Calculated properties

* FeBa2SbS5 in Pnma: r2SCAN+rVV10 isochoric heat capacity (50 K) 74.7 J/(mol K), isochoric heat capacity (100 K) 141.3 J/(mol K), isochoric heat capacity (200 K) 192.6 J/(mol K), isochoric heat capacity (298 K) 208.8 J/(mol K), isochoric heat capacity (600 K) 220.5 J/(mol K), isochoric heat capacity (1000 K) 223.2 J/(mol K)
* In2Mg3F8 in C2/m: r2SCAN+rVV10 isochoric heat capacity (50 K) 62 J/(mol K), isochoric heat capacity (100 K) 133 J/(mol K), isochoric heat capacity (200 K) 231 J/(mol K), isochoric heat capacity (298 K) 274 J/(mol K), isochoric heat capacity (600 K) 311 J/(mol K), isochoric heat capacity (1000 K) 318 J/(mol K)
* BaNi2Sn2O7 in I4/mmm: r2SCAN+U isochoric heat capacity (50 K) 35 J/(mol K), isochoric heat capacity (100 K) 104 J/(mol K), isochoric heat capacity (200 K) 196 J/(mol K), isochoric heat capacity (298 K) 240 J/(mol K), isochoric heat capacity (600 K) 281 J/(mol K), isochoric heat capacity (1000 K) 293 J/(mol K)